r²SCAN run on Ag8GaAl4 (Amm2) finished: absorption of a small sphere in water (400 to 700 nm) = 14 μm²/μm³, absorption of a small sphere in water (700 to 1350 nm) = 3.1 μm²/μm³
r2SCAN+rVV10 run on monolayer gallium telluride/tantalum (110) interface (remark: the sheet didn't stay whole) finished: unrelaxed work of separation = 2.043 J/m², spacing = 2.463 Å, work function of the contact = 4.949 eV, change of vacuum level on adding the sheet = -0.532 eV
r²SCAN run on LaScPt2Ga (I-4m2) finished: states at Fermi level with spin-orbit coupling = 0.75 per eV per atom
r2SCAN+U run on Ca1 La1 Ni1 O4 (#107) finished: calculated band gap = 0.00 eV
HSE run on Al7 Au1 La2 (#99), Si-for-Al substitution (SiAl) (site 2 of 5), site fraction 1/28 finished: substitution energy = 0.20 eV
HSE06 + SOC run on aluminum nitride/gallium nitride heterojunction grown on Al0.6875Ga0.3125N(0001) (remark: this method failed a lab check: barrier for holes) finished: hole barrier from the first layer into the second = -0.771 eV; vs measured: the interface of AlN with GaN: valence band offset = 0.6 eV (in size, listed as GaN/AlN, c-sapphire substrate)
r2SCAN+U run on Ba1 La1 Mn1 Nb1 O6 (#1) finished: Neel temperature = 8.2 K, mean field temperature = 13 K, Curie Weiss temperature = -38 K, magnon bandwidth = 2.6 meV, fastest magnon speed = 1.9 km/s, slowest magnon speed = 0.62 km/s
PBEsol + SOC run on Pt1 Sc3 Zn2 (#164) finished: resistivity at 300 K (a) = 49 μΩ cm, resistivity at 300 K (c) = 74 μΩ cm
HISS run on Ag1 O4 V1 Zn1 (#82), +1.6% (100) biaxial strain finished: lowest optical phonon at the zone centre (negative if imaginary) = 64.73 cm⁻¹
rev-vdW-DF2 run on Hf1 K2 Na2 Te4 (#21) finished: formation energy = -0.90 eV/atom
r²SCAN run on Ca1 Cd5 O6 (#12) finished: electrons per atom (filled shells, Cd 4d) = 9.9, band centre from the valence band top (filled shells, Cd 4d) = -6.72 eV, electrons per atom (filled shells, O 2p) = 5.3, band centre from the valence band top (filled shells, O 2p) = -1.99 eV
r2SCAN+rVV10 run on Bi1 La3 N1 (#194) finished: volume = 26.5 Å³/atom